Q: What does MACE-MPA-0 (machine-learned potential) give for CoPd2 (space group #12)?
A: The unit cell volume is 169.9 Å³, the number of atoms in the cell is 12 and the volume per atom is 14.15 Å³.

Task: estimate the r2SCAN result for ZrSiO (space group #129).
Answer: unit cell volume (Z = 2) 79.38 Å³ and volume per atom 13.23 Å³

Task: estimate the r2SCAN+D4 result for cadmium telluride.
Answer: unit cell volume (Z = 4) 278.5 Å³

Q: What does mBEEF give for HfZrTi2Si4 (space group #6)?
A: The unit cell volume is 126.4 Å³, the number of formula units Z is 1 and the volume per atom is 15.80 Å³.